Formula  Space group  Theory  Remark  Result
BiVTi₂  P4/mmm  SevenNet-l3i5 (machine-learned potential)  doubtful: it relaxed to a cell whose proportions differ from the given one's by over 8%  volume of the unit cell (Z = 1) 71.63 Å³
Sn₆IrCu₂Rh₃Ba₃  F222  PBEsol  doubtful: it relaxed to a cell whose proportions differ from the given one's by over 8%  unit cell volume (60 atoms) 1412 Å³
Ir₂Ta₂Mg  P4/mbm  r²SCAN  -  cell volume 172.7 Å³; number of atoms in the cell 10
LaB₂C₆  P6/mmm  r²SCAN  -  cell volume (9 atoms) 109.0 Å³